Computed values

At the r²SCAN with HSE06 band edges level, an O_{i} center in MoO3 [Pna21] (defect formation energy minimized over growth conditions) shows a formation energy with Fermi level in mid gap of 2.57 eV. At the r²SCAN+U level, CrUF6 [C2/m] shows an electron mass (at 3° from the normal to the bc plane) of 1.0 m_e and an electron mass (at 3° from c) of 47 m_e. According to HSE06, Mg on Al's site next to a vacancy of Al in alpha-Al2O3 [R-3c] (remark: Mg_Al–v_Al(+1) can rearrange into a lower defect; the host may rearrange around Mg_Al–v_Al(+1); Mg_Al–v_Al can rearrange into a lower defect; another spin is within 0.1 eV) has a net spin moment (charge +1) of 3 μB. At the r²SCAN+rVV10 with HSE06 band edges level, rhombohedral B6P(10-11) with a hexagonal Re(0001) overlayer (remark: this method failed a lab check: a barrier's change between two metals on one substrate) shows an electron barrier of 1.46 eV and a hole barrier of 1.75 eV. At the r²SCAN+rVV10 level, chalcopyrite CdSnP2 [I-42d] shows a density of 4.82 g/cm³, an energy above competing phases of -31 meV/atom and a cohesive energy of 3.14 eV/atom. Measurements on CdSnP2 (I-42d) find a density of 4.86 g/cm³ (chalcopyrite, from lattice constants). At the r²SCAN level, SrNiPtAl5 [Imm2] shows an interband ε2 (0.5 eV) of 42, an interband ε2 (0.75 eV) of 38, an interband ε2 (1 eV) of 36, an interband ε2 (1.25 eV) of 32, an interband ε2 (1.5 eV) of 21 and an interband ε2 (2 eV) of 17. At the HISS level, TaRhNiZn [I-4m2] (remark: doubtful: the average over energy may be far from the value at the Fermi level itself, and can even change the other way) shows a density of states within about 0.4 eV of the Fermi level of 0.209 states/eV per atom. At the r²SCAN level, an isolated Co solute atom in MoN [P63/mmc] (remark: it replaces Mo) shows a heat of solution at saturation of 0.65 eV, a change of volume of -1.6 Å³ per solute atom and a solute moment of 2.0 μB. At the r²SCAN+rVV10 level, orthorhombic TaNi3(010) on a cubic CdS(110) substrate shows a shortest distance across of 2.17 Å and an interface dipole of 0.23 eV. At the r²SCAN+rVV10 level, Cd2SnGeN4(100) [Pc] shows a surface energy of 1.76 J/m². At the LAK level, InB3N4 [P-43m] shows a volume of 8.2 Å³ per atom. According to r²SCAN+U+rVV10 shifted to the HSE06 gap, CoSb2F8 [C2/m] has an onset of direct absorption at 1 per μm of 4.79 eV, a calculated onset above band gap of 0.23 eV, an onset of direct absorption at 10 per μm of 5.53 eV, a direct absorption at 589 nm of 0.00 per μm and an efficiency of an ideal solar cell 0.5 μm thick by direct absorption of 0.0 %. According to r²SCAN, Y2Cu2Si3 [Cmcm] has an energy of formation of -0.69 eV per atom. According to r²SCAN+rVV10, Y6ZnSe4 [Cmcm] has a plasma frequency of 2.25 eV, a rms Fermi velocity of 2.63 ×10⁵ m/s, a resistivity times mean free path of 29.0 ×10⁻¹⁶ Ω m², a lowest plasma frequency of 2.03 eV, a highest plasma frequency of 2.42 eV and a resistivity times mean free path along best axis of 26.9 ×10⁻¹⁶ Ω m². At the r²SCAN level, LaYSi [P4/nmm] shows a nearest neighbours (Y–Si) of 3.03 Å and a nearest neighbours (La–Si) of 3.21 Å. At the r²SCAN+U and HSE06 level, SrLaMnNbO6 [Pc] shows a strongest infrared line of 329 cm-1, a strongest infrared line's intensity of 1250 km/mol, a total infrared intensity of 11288 km/mol and a highest polar longitudinal frequency of 734 cm-1.